Computed values

Task: estimate the r2SCAN result for LiZnPdF$_{6}$ (No. 102).
Answer: site moments (Pd) 0.62 μB

Q: What does r2SCAN give for Y2PdAl6 (P-3m1)?
A: The volume is 19 Å³/atom.